Calculations on hexagonal Y3NiAl3Ge2 (yttrium nickel aluminum germanide) in P-62m, No. 189 with r2SCAN yield a net magnetic moment of 0.00 μB per formula unit.
Calculations on spinel Y2ZnSe4 with HSE06+D3 yield a net magnetic moment of 0.00 μB per formula unit.